monoclinic Al₇BN₈ (Cm), interstitial magnesium
functional: DD-RSH-CAM
0–0 transition energy for hole capture starting from charge state +1: 3.61 eV
average phonon energy ⟨ħω⟩ for hole trapping at a defect of charge +1: 90 meV
PL FWHM (300 K, hole capture, initial charge +1): 0.82 eV

ZnSiAsP (I212121), Co on Zn's site
functional: r2SCAN with HSE06 band edges
remark: further charges may be stable
0–0 transition energy for hole capture starting from charge state -1: 1.21 eV
structural relaxation energy after a defect of charge -1 captures a hole: 0.18 eV
average phonon energy ⟨ħω⟩ for hole trapping at a defect of charge -1: 29 meV
lower limit of the Huang-Rhys parameter for hole capture at q = -1: 6.1
classical energy barrier for hole capture by multiphonon emission at charge -1: 1.46 eV
photoluminescence peak energy for radiative recombination of a valence-band hole with the defect in charge state -1: 1.03 eV

orthorhombic ScAsS₃ (Pnma), substitutional germanium on the arsenic site
functional: r2SCAN+rVV10 with HSE06 band edges
remark: further charges may be stable
zero-phonon line for electron capture in charge state 0: 1.32 eV
relaxation energy E_rel (electron capture, initial charge 0): 0.25 eV
⟨ħω⟩ (e⁻ capture, initial q = 0): 31 meV
lower limit of the Huang-Rhys parameter for electron capture at q = 0: 8.1
classical nonradiative multiphonon (NMP) barrier for electron capture in charge state 0: 1.15 eV
luminescence band maximum for radiative capture of an electron by the defect with charge 0: 1.07 eV

baddeleyite-type TiO₂ (P2₁/c), oxygen vacancy, 4e (0.44, 0.18, 0.65)
functional: r2SCAN with HSE06 band edges
remark: further charges may be stable
0–0 transition energy for hole capture starting from charge state +1: 2.88 eV
structural relaxation energy after a defect of charge +1 captures a hole: 0.39 eV
average phonon energy ⟨ħω⟩ for hole trapping at a defect of charge +1: 71 meV
lower limit of the Huang-Rhys parameter for hole capture at q = +1: 5.6
classical energy barrier for hole capture by multiphonon emission at charge +1: 3.94 eV
photoluminescence peak energy for radiative recombination of a valence-band hole with the defect in charge state +1: 2.49 eV

berlinite (AlPO4) (P3121), interstitial Li
functional: r2SCAN with HSE06 band edges
remark: further charges may be stable
0–0 transition energy for hole capture starting from charge state 0: 5.95 eV
structural relaxation energy after a defect of charge 0 captures a hole: 3.56 eV
average phonon energy ⟨ħω⟩ for hole trapping at a defect of charge 0: 66 meV
lower limit of the Huang-Rhys parameter for hole capture at q = 0: 53.8
classical energy barrier for hole capture by multiphonon emission at charge 0: 0.40 eV
photoluminescence peak energy for radiative recombination of a valence-band hole with the defect in charge state 0: 2.39 eV

rhombohedral Ba₂ZnTeO₆ (R3̄m), barium vacancy, 6c site (0, 0, 0.28)
functional: r2SCAN with HSE06 band edges
remark: The perfect crystal gains by a distortion that a defect or a carrier set off in another calculation, so it is probably unstable at 0 K, and these numbers are for the undistorted form
zero-phonon line for electron capture in charge state -1: 2.83 eV
relaxation energy E_rel (electron capture, initial charge -1): 1.38 eV
⟨ħω⟩ (e⁻ capture, initial q = -1): 53 meV
lower limit of the Huang-Rhys parameter for electron capture at q = -1: 26.3
classical nonradiative multiphonon (NMP) barrier for electron capture in charge state -1: 0.38 eV
luminescence band maximum for radiative capture of an electron by the defect with charge -1: 1.45 eV

monoclinic RbBSe₃ (P2₁/c), boron vacancy
functional: r2SCAN+rVV10 with HSE06 band edges
remark: further charges may be stable
zero-phonon line for electron capture in charge state 0: 1.54 eV
relaxation energy E_rel (electron capture, initial charge 0): 0.58 eV
⟨ħω⟩ (e⁻ capture, initial q = 0): 24 meV
lower limit of the Huang-Rhys parameter for electron capture at q = 0: 24.6
classical nonradiative multiphonon (NMP) barrier for electron capture in charge state 0: 0.40 eV
luminescence band maximum for radiative capture of an electron by the defect with charge 0: 0.96 eV

In2AlAs3 (I-4m2), interstitial As
functional: r2SCAN+rVV10 with HSE06 band edges
zero-phonon line for electron capture in charge state +1: 0.67 eV
relaxation energy E_rel (electron capture, initial charge +1): 1.25 eV
⟨ħω⟩ (e⁻ capture, initial q = +1): 9 meV
lower limit of the Huang-Rhys parameter for electron capture at q = +1: 135.6
classical nonradiative multiphonon (NMP) barrier for electron capture in charge state +1: 0.07 eV

tetragonal ordered In₀.₅Al₀.₅N (I4̄2d), nitrogen-on-indium antisite
functional: r2SCAN with HSE06 band edges
0–0 transition energy for hole capture starting from charge state 0: 1.54 eV
structural relaxation energy after a defect of charge 0 captures a hole: 0.47 eV
average phonon energy ⟨ħω⟩ for hole trapping at a defect of charge 0: 67 meV
classical energy barrier for hole capture by multiphonon emission at charge 0: 0.61 eV
photoluminescence peak energy for radiative recombination of a valence-band hole with the defect in charge state 0: 1.07 eV
PL FWHM (300 K, hole capture, initial charge 0): 0.45 eV

Li2ScIO6 (R3), interstitial H
functional: r2SCAN with HSE06 band edges
0–0 transition energy for hole capture starting from charge state -1: 3.18 eV
structural relaxation energy after a defect of charge -1 captures a hole: 1.04 eV
photoluminescence peak energy for radiative recombination of a valence-band hole with the defect in charge state -1: 2.14 eV
PL FWHM (300 K, hole capture, initial charge -1): 0.70 eV

orthorhombic SiB₃ (Imma), substitutional indium on the silicon site, 8h site at (0, 0.15, 0.0)
functional: r2SCAN with HSE06 band edges
0–0 transition energy for hole capture starting from charge state -1: 1.49 eV
structural relaxation energy after a defect of charge -1 captures a hole: 0.19 eV
average phonon energy ⟨ħω⟩ for hole trapping at a defect of charge -1: 88 meV
lower limit of the Huang-Rhys parameter for hole capture at q = -1: 2.1
classical energy barrier for hole capture by multiphonon emission at charge -1: 2.28 eV
photoluminescence peak energy for radiative recombination of a valence-band hole with the defect in charge state -1: 1.30 eV

InGaN2 (I-42d), Ce on In's site
functional: r2SCAN with HSE06 band edges
remark: further charges may be stable
0–0 transition energy for hole capture starting from charge state 0: 1.29 eV
structural relaxation energy after a defect of charge 0 captures a hole: 0.29 eV
average phonon energy ⟨ħω⟩ for hole trapping at a defect of charge 0: 69 meV
lower limit of the Huang-Rhys parameter for hole capture at q = 0: 4.2
classical energy barrier for hole capture by multiphonon emission at charge 0: 0.87 eV
photoluminescence peak energy for radiative recombination of a valence-band hole with the defect in charge state 0: 1.00 eV

tetragonal Al₂CS (I4̄2d), sulfur-on-aluminum antisite
functional: r2SCAN with HSE06 band edges
zero-phonon line for electron capture in charge state +1: 1.39 eV
relaxation energy E_rel (electron capture, initial charge +1): 0.49 eV
⟨ħω⟩ (e⁻ capture, initial q = +1): 59 meV
classical nonradiative multiphonon (NMP) barrier for electron capture in charge state +1: 0.42 eV
luminescence band maximum for radiative capture of an electron by the defect with charge +1: 0.90 eV
FWHM at 300 K of the luminescence from electron capture by a centre of charge +1: 0.44 eV

majindeite (Mg₂Mo₃O₈), substitutional nitrogen on the oxygen site, Wyck. 2b, frac. coords. 1/3 2/3 0.82
functional: r2SCAN with HSE06 band edges
0–0 transition energy for hole capture starting from charge state -1: 1.03 eV
structural relaxation energy after a defect of charge -1 captures a hole: 0.46 eV
classical energy barrier for hole capture by multiphonon emission at charge -1: 0.18 eV
photoluminescence peak energy for radiative recombination of a valence-band hole with the defect in charge state -1: 0.57 eV

orthorhombic perovskite LaGaO₃, oxygen vacancy, 8d site (0.23, 0.54, 0.73)
functional: r2SCAN with HSE06 band edges
remark: further charges may be stable
0–0 transition energy for hole capture starting from charge state +1: 3.27 eV
structural relaxation energy after a defect of charge +1 captures a hole: 1.02 eV
average phonon energy ⟨ħω⟩ for hole trapping at a defect of charge +1: 49 meV
lower limit of the Huang-Rhys parameter for hole capture at q = +1: 20.8
classical energy barrier for hole capture by multiphonon emission at charge +1: 1.23 eV
photoluminescence peak energy for radiative recombination of a valence-band hole with the defect in charge state +1: 2.24 eV

orthorhombic ScTaO₄ (Pnc2), interstitial scandium
functional: r2SCAN with HSE06 band edges
remark: further charges may be stable
0–0 transition energy for hole capture starting from charge state +2: 4.28 eV
structural relaxation energy after a defect of charge +2 captures a hole: 0.54 eV
average phonon energy ⟨ħω⟩ for hole trapping at a defect of charge +2: 77 meV
lower limit of the Huang-Rhys parameter for hole capture at q = +2: 7.0
classical energy barrier for hole capture by multiphonon emission at charge +2: 6.48 eV
photoluminescence peak energy for radiative recombination of a valence-band hole with the defect in charge state +2: 3.74 eV